{"formula": "Hg2Cd2O3Se", "sg": "P4/mmm", "xc": "PBEsol", "unit cell volume [Å³]": 131.1, "number of atoms in the cell": 8, "volume per atom [Å³]": 16.38}
{"formula": "monoclinic In2AlGaAs4", "sg": "Pm", "xc": "PBE", "unit cell volume [Å³]": 211.4, "number of formula units Z": 1}